kawazulite (Bi2Te2Se), under uniaxial strain of -1.5% in the [1-100] direction by LDA (remark: doubtful: the gap is so narrow that the bands may be crossed or inverted) -> calculated Eg 0.03 eV [expt.: unstrained Bi2Te2Se (R-3m): band gap = 0.3 eV]
KBaNpO4 (I4mm, #107) by r²SCAN -> VB effective density of states at 300 K 1e+20 cm^-3, energy offset ΔE to the next same-spin valence band 0.74 eV, ΔE to VB top of opposite spin 2.27 eV
ErZnSn (P63/mmc, #194) by GGA-PBEsol -> D(E) averaged from about 0.2 eV below to about 0.2 eV above EF 2.520 states/eV per atom, DOS spin polarization near EF -85.87 %, largest on-site spin moment 2.433 Bohr magnetons
SnGe2Si2 (Imm2) by GGA-PBEsol (remark: without LO-TO splitting) -> highest-frequency Γ mode without LO–TO splitting 442 cm⁻¹
AgSnGe2Se4 (Fmm2) by r²SCAN -> volume 23.1 Å3/atom
Al2GeS (I-42d, #122) by r2SCAN + spin-orbit coupling -> undoped electrical conductivity over relaxation time along the a axis at 900 K 0.0015 ×10¹⁸ per Ω m s, σcc/τ at zero doping and T = 900 K 0.0017 ×10¹⁸ per Ω m s
Sc3Pd2Al7 (R-3m) by r²SCAN -> imaginary part of the interband dielectric function at 3 eV 15, imaginary part of the interband dielectric function at 5 eV 8.4
Y2Sc3Pt4 (P21/c, #14) by r²SCAN -> E_form -1.26 eV/atom
BiAlTeCl4 (I-4, #82) by r2SCAN + spin-orbit coupling -> r2SCAN band gap with spin-orbit coupling 1.08 eV
ScN(100) on SiC(110) [F-43m] by r2SCAN+rVV10 -> reversible work per unit area to separate the interface into two free surfaces 1.15 J/m², d_min across the interface 1.92 Å, interfacial dipole shift -1.95 eV
Tc3Ge (P63/mmc, #194) by Meep, on r2SCAN -> dense-line contrast of the mask 92.4 %, mask-induced best-focus difference between two pitches 9.5 nm
Ce3GaS6 (Cmc21) by r²SCAN -> energy above the convex hull 0.0 meV/atom, atomization energy per atom 5.29 eV/atom, theoretical density 4.44 g/cm3
marcasite FeS2 (Pnnm) by r2SCAN + spin-orbit coupling (remark: The undoped crystal's own electrons and holes change the coefficient by 10 μV/K or more up to 10¹⁸ per cm³ at 900 K, and the second set's often at heavier doping and lower temperature too. Those values hang on the gap, and on giving electrons and holes the same relaxation time. r2SCAN usually makes a gap too narrow. HSE06 gives these bands a gap of 2.23 eV) -> S (undoped, 900 K) -191 μV K⁻¹
BiAlTeO6 (P-31c, #163), p-type carriers by HSE06 + spin-orbit coupling -> maximum power factor per unit relaxation time (PF/τ) for Seebeck magnitudes ≥ 100 μV/K at 300 K 6.5 ×10¹⁰ W/(m K² s), maximum power factor per unit relaxation time (PF/τ) for Seebeck magnitudes ≥ 100 μV/K at 600 K 31 ×10¹⁰ W/(m K² s)
BaPtAg (P-6m2) by r²SCAN -> E_form -0.51 eV/atom
Ni3Pd4Cu (P4mm, #99) by r²SCAN -> theoretical density 10.67 g/cm3, signed distance to the hull of all other phases (positive above) 46 meV/atom, atomization energy per atom 4.28 eV/atom, DOS at the Fermi level 0.79 per eV per atom
a-Mg2Ta2O7/4H-SiC by r2SCAN with hybrid band edges (remark: a learned potential made the glass; this method failed a lab check: barrier for electrons) -> electron tunneling barrier 0.612 eV
Sr2CaBiN (P4/mmm, #123) by r2SCAN+rVV10 and r2SCAN -> centre of the most intense infrared absorption band 277 cm⁻¹, intensity of the strongest infrared line 3095 km/mol, total infrared absorption intensity 5032 km/mol, ωLO,max 370 cm⁻¹
SnPtS3Te (P3m1, #156), under uniaxial strain of +0.8% in the [11-20] direction by LDA -> D(E) averaged from about 0.2 eV below to about 0.2 eV above EF 0.246 states/eV per atom
Sb3Te4 (P63/m, #176) by r2SCAN+SOC -> D(E) averaged from about 0.4 eV below to about 0.4 eV above EF 0.460 states/eV per atom
ScAg4Sn (P6/mmm, #191) by r²SCAN -> colour parameter L* 80, CIELAB a* (+ red, − green) -2, b* 6, C* (CIELAB color) 6
KIO4 (I41/a) by r²SCAN -> average self-force constant of K 39 N/m, average self-force constant of I 989 N/m, average self-force constant of O 236 N/m
La8Ge3Se4S (R-3m) by r2SCAN+rVV10 -> ωp 3.05 eV, Fermi-surface rms average of vF 6.06 ×10⁵ m/s, ρ0 × λ 32.1 ×10⁻¹⁶ Ω m²
Sm5Ru19P12 (P-62m, #189), 99Ru Mössbauer spectroscopy by r²SCAN -> mean IS (vs. metallic Ru) -0.40 mm/s